Simulation summary

Calculations on TiSe3 (Cmcm) with HSE06+D3(BJ) (remark: doubtful) yield a theoretical band gap Eg of 0.39 eV.
With DFT (r2SCAN), we obtain for LaRhPdSnSb (P4/nmm, no. 129) a Bader partial charge averaged over La sites of 1.60 e, a Bader partial charge averaged over Rh sites of -1.12 e, a Bader partial charge averaged over Pd sites of -0.59 e, a Bader partial charge averaged over Sn sites of 0.25 e and a Bader partial charge averaged over Sb sites of -0.15 e.
Calculations on Hf₂TiPt₄Sb₄ (I4̄2m, no. 121) with DFT (r2SCAN) (remark: signs depend on the cell's orientation) yield a r41 (ionic) of -0.55 pm/V and a r63 (ionic) of -0.58 pm/V.
Calculations on Zn2GaAl2 (P-3m1) with r2SCAN+D3(BJ) yield a DOS near EF (about ±0.2 eV) of 0.354 states/eV per atom.
With r2SCAN+rVV10, we obtain for Ca₅YSe₆ (C2/m, no. 12) an EFG Vzz (Y) of 0.05 ×10²¹ V/m² and an electric field gradient asymmetry η at the yttrium nucleus of 0.48.
With HISS, we obtain for Mg₂CdZn₂Se₅ (I4̄m2, no. 119) (remark: without LO-TO splitting) a highest optical phonon frequency at Γ of 347 cm⁻¹.
With hybrid DFT (HSE06), we obtain for zinc nitride (P6₃/mmc, no. 194) a net magnetic moment μ of 0.00 Bohr magnetons per atom.
Calculations on AgMg5S6 (C2/m) with DFT (r2SCAN) yield an elastic modulus c11 of 129 GPa, an elastic modulus c12 of 51.1 GPa, an elastic modulus c13 of 41.8 GPa, an elastic modulus c22 of 142 GPa, an elastic modulus c23 of 55.7 GPa and an elastic modulus c33 of 136 GPa.
Calculations on K6Mn3Br14 (P3) with hybrid DFT (HSE06) yield a theoretical minimum direct energy gap of 0.86 eV and a theoretical band-gap energy (incl. SOC) of 0.82 eV.
With r2SCAN+rVV10 with HSE06 band edges, we obtain for CuPd(110)/CaCO₃(101̄4) (calcite type) an n-type SBH of 3.96 eV.
With DFT (r2SCAN), we obtain for Sr₅(BO₃)₃Br (C222₁, no. 20) a hole effective mass along the c axis of 1.8 m_0 and a hole effective mass along [100] of 2.7 m_0.
With hybrid DFT (HSE06), we obtain for a complex of Mg on the Zr site and Ga on the Zr site (Mg_Zr–Ga_Zr) in monoclinic zirconia (P2₁/c, no. 14) (remark: the host may rearrange around Ga_Zr–Mg_Zr(-1)) a metastable (-/2-) defect level above the top of the valence band of 2.27 eV and a metastable (-/2-) defect level below the bottom of the conduction band of 2.94 eV.